DFT results

Task: estimate the r2SCAN with spin-orbit coupling result for Si₅H₃Cl (space group P3).
Answer: VB-edge spin splitting Δv from r2SCAN 24 meV, r2SCAN-calculated Rashba SOC parameter α of the VB edge 0.16 eV Å, r2SCAN share of the spin texture along one axis near the VBM 100 %, overall proportion of VBM spin polarization along one axis from r2SCAN 100 % and spin splitting at the bottom of the conduction band with the r2SCAN meta-GGA 0.000 meV

Q: What does r2SCAN with spin-orbit coupling give for MoSeS (space group P-6m2)?
A: The VB-edge spin splitting Δv from r2SCAN is 0.000 meV, the r2SCAN-calculated Rashba SOC parameter α of the VB edge is 0.00 eV Å, the spin splitting at the bottom of the conduction band with the r2SCAN meta-GGA is 2 meV and the valence-band-edge valley splitting calculated with r²SCAN is 0.000 meV.

Task: estimate the r2SCAN with spin-orbit coupling result for α-cadmium diphosphide.
Answer: VB-edge spin splitting Δv from r2SCAN 0.000 meV, spin splitting at the bottom of the conduction band with the r2SCAN meta-GGA 11 meV and valence-band-edge valley splitting calculated with r²SCAN 0.000 meV

Task: estimate the r2SCAN with spin-orbit coupling result for the strontium tin sulfide Sr₃SnS₄ (space group R3m).
Answer: VB-edge spin splitting Δv from r2SCAN 27 meV, r2SCAN-calculated Rashba SOC parameter α of the VB edge 0.69 eV Å, r2SCAN share of the spin texture along one axis near the VBM 50 %, overall proportion of VBM spin polarization along one axis from r2SCAN 50 % and spin splitting at the bottom of the conduction band with the r2SCAN meta-GGA 113 meV

Task: estimate the r2SCAN with spin-orbit coupling result for the lithium gold sulfide Li₃AuS₂ (space group Ibam).
Answer: VB-edge spin splitting Δv from r2SCAN 0.000 meV, r2SCAN-calculated Rashba SOC parameter α of the VB edge 0.00 eV Å, spin splitting at the bottom of the conduction band with the r2SCAN meta-GGA 0.000 meV, Rashba coupling strength αR at the bottom of the conduction band in r2SCAN 0.00 eV Å and valence-band-edge valley splitting calculated with r²SCAN 0.000 meV

Q: What does r2SCAN with spin-orbit coupling give for stannous iodide (space group C2/m)?
A: The VB-edge spin splitting Δv from r2SCAN is 0.000 meV, the r2SCAN-calculated Rashba SOC parameter α of the VB edge is 0.00 eV Å, the spin splitting at the bottom of the conduction band with the r2SCAN meta-GGA is 0.000 meV, the Rashba coupling strength αR at the bottom of the conduction band in r2SCAN is 0.00 eV Å and the valence-band-edge valley splitting calculated with r²SCAN is 0.000 meV.

Task: estimate the r2SCAN with spin-orbit coupling result for MoAsTe (space group P6₃/mmc).
Answer: VB-edge spin splitting Δv from r2SCAN 0.000 meV, r2SCAN-calculated Rashba SOC parameter α of the VB edge 0.00 eV Å, spin splitting at the bottom of the conduction band with the r2SCAN meta-GGA 0.000 meV, Rashba coupling strength αR at the bottom of the conduction band in r2SCAN 0.00 eV Å and valence-band-edge valley splitting calculated with r²SCAN 0.000 meV

Task: estimate the r2SCAN with spin-orbit coupling result for the cesium gold oxide CsAuO (space group I4/mmm).
Answer: VB-edge spin splitting Δv from r2SCAN 0.000 meV, r2SCAN-calculated Rashba SOC parameter α of the VB edge 0.00 eV Å, spin splitting at the bottom of the conduction band with the r2SCAN meta-GGA 0.000 meV, Rashba coupling strength αR at the bottom of the conduction band in r2SCAN 0.00 eV Å and valence-band-edge valley splitting calculated with r²SCAN 0.000 meV

Task: estimate the r2SCAN with spin-orbit coupling result for thallium indium sulfide (space group R3̄m).
Answer: VB-edge spin splitting Δv from r2SCAN 0.000 meV, r2SCAN-calculated Rashba SOC parameter α of the VB edge 0.00 eV Å, spin splitting at the bottom of the conduction band with the r2SCAN meta-GGA 0.000 meV, Rashba coupling strength αR at the bottom of the conduction band in r2SCAN 0.00 eV Å and valence-band-edge valley splitting calculated with r²SCAN 0.000 meV